DFT results

Calculations on rutile GeO2 with DFT-PBEsol yield a unit-cell volume (Z = 2) of 56.91 Å³.
Calculations on ZnPt2Ca2 (Immm) with DFT-PBEsol yield a volume of the conventional unit cell (10 atoms) of 204.3 Å³.
With PET-OMat-S (machine-learned potential), we obtain for Ti2WSiC4 (P3m1) a cell volume V of 100.3 Å³ and a number of formula units Z of 1.
With DFT-PBEsol, we obtain for Be3Hg2SSe4 (R3m) a volume of the unit cell (hexagonal axes) of 620.3 Å³ and a number of formula units Z of 3.
With RPBE, we obtain for Pb2SeTe (P3m1) a cell volume V of 173.0 Å³, a number of formula units Z of 1 and a volume per atom of 43.26 Å³.
Calculations on Rh5MnB2 (Immm) with DFT (r2SCAN) yield a unit cell volume of 196.2 Å³, a number of formula units Z of 2 and a volume per atom of 12.26 Å³.
Calculations on Al3Ni2Ti (P-3m1) with DFT-PBE yield a cell volume V (Z = 1) of 84.06 Å³ and a volume per atom of 14.01 Å³.
Calculations on TiZrSe4 (P2/m) with PBE+D3(BJ) yield a cell volume V of 134.3 Å³, a number of atoms in the cell of 6 and a volume per atom of 22.38 Å³.
Calculations on Br (R-3m) with r2SCAN+D3(BJ) yield a unit cell volume (hexagonal axes) of 210.3 Å³ and a number of atoms in the cell of 6.
Calculations on Co3Al (P-3m1) with EAM (force field) yield a volume of the unit cell of 48.64 Å³ and a number of atoms in the cell of 4.
With SevenNet-l3i5 (machine-learned potential), we obtain for FeMnYGe2 (I-4m2) a cell volume V (Z = 2) of 166.0 Å³.
With PET-MAD-S 1.6 (machine-learned potential), we obtain for PbCsIBr2 (Pmn21) a unit-cell volume (Z = 4) of 824.7 Å³.
With SevenNet-0 (machine-learned potential), we obtain for SrCa2As2 (P-3m1) a unit cell volume (Z = 1) of 154.6 Å³ and a volume per atom of 30.92 Å³.
Calculations on PtCo3Si4 (R3) with GFN1-xTB (tight binding) yield a unit cell volume (hexagonal axes) of 301.7 Å³ and a number of formula units Z of 3.
Calculations on In2Ga2NiLu3Ge (Amm2) with DFT (r2SCAN) yield a unit-cell volume of 354.9 Å³ and a number of atoms in the cell of 18.
With DFT-PBEsol, we obtain for Zr2Hf2CN3 (Pmmm) a volume of the conventional unit cell (Z = 1) of 94.63 Å³.